With HSE06, we obtain for a nearest-neighbor Al_Hf–Sr_Hf pair in HZO (HfZrO4) (Pc, no. 7) (alloy in an ordered configuration) (remark: the host may rearrange around Al_Hf–Sr_Hf(-1)) a metastable (−1/−2) thermodynamic transition level above the valence band edge of 2.19 eV and a metastable (−1/−2) thermodynamic transition level below the conduction band edge of 3.39 eV.
With r2SCAN, we obtain for a nearest-neighbor C_O–Sr_Zr pair in monoclinic zirconium oxide (P21/c, no. 14) a metastable (+3/+2) thermodynamic transition level above the valence band edge of 1.31 eV, a metastable (+2/+1) thermodynamic transition level above the valence band edge of 2.52 eV, a metastable (+1/0) thermodynamic transition level above the valence band edge of 2.47 eV, a metastable (−2/−3) thermodynamic transition level above the valence band edge of 3.12 eV and a metastable (−3/−4) thermodynamic transition level above the valence band edge of 3.09 eV.